Crystal	Symmetry	Method	Computed band-gap energy [eV]
W5N6	P63/mcm	HSE	0.00